Calculated properties

crystal  space group  method  result
barium indium chromium telluride Ba2InCrTe5  Cmc21  r2SCAN+rVV10  valence-band separation E_v1 − E_v2 within the VBM spin channel 0.07 eV
AgPt(SO4)2  C2/m  DFT (r2SCAN)  valence-band separation E_v1 − E_v2 within the VBM spin channel 0.03 eV
CuFeIO6  Pc  DFT (r2SCAN)  valence-band separation E_v1 − E_v2 within the VBM spin channel 0.00 eV
Cs2PbNpS4  P2/m  r2SCAN+rVV10  valence-band separation E_v1 − E_v2 within the VBM spin channel 0.20 eV
sodium thallium manganese chloride NaTl3MnCl6  R-3c  r2SCAN+U+rVV10  valence-band separation E_v1 − E_v2 within the VBM spin channel 0.00 eV
PbNpO2(TeO3)2  C2/m  r2SCAN+rVV10  valence-band separation E_v1 − E_v2 within the VBM spin channel 0.28 eV
GdSF  P4/nmm  DFT (r2SCAN)  valence-band separation E_v1 − E_v2 within the VBM spin channel 0.00 eV
Gd2O2(SeO4)  I-42m  DFT (r2SCAN)  valence-band separation E_v1 − E_v2 within the VBM spin channel 0.06 eV
AgTi(SO4)2  C2/m  r2SCAN+U  valence-band separation E_v1 − E_v2 within the VBM spin channel 0.76 eV
Sr2InTiS5  Cmc21  DFT (r2SCAN)  valence-band separation E_v1 − E_v2 within the VBM spin channel 1.54 eV
RbLiPuBr5  C2/c  r2SCAN+rVV10  valence-band separation E_v1 − E_v2 within the VBM spin channel 0.00 eV; magnitude of the VBM offset between spin channels 1.74 eV
C20H28CoNa2O26  P-1  r2SCAN+U+rVV10  valence-band separation E_v1 − E_v2 within the VBM spin channel 0.30 eV; magnitude of the VBM offset between spin channels 0.58 eV
Li2Fe3(P2O7)2  P21/c  r2SCAN+U  valence-band separation E_v1 − E_v2 within the VBM spin channel 0.04 eV
Eu(OH)Br·2H2O  P4/nmm  r2SCAN+rVV10  valence-band separation E_v1 − E_v2 within the VBM spin channel 0.00 eV